First-principles data

With r2SCAN+rVV10, averaged at 300 K, we obtain for AgInAlOF5 (No. 74) a direction-averaged hole mass of 2.79 m_e. With r2SCAN, without spin-orbit coupling, averaged at 300 K, over all directions, we obtain for indium(II) sulfide (No. 58) a direction-averaged hole mass of 0.62 m_e.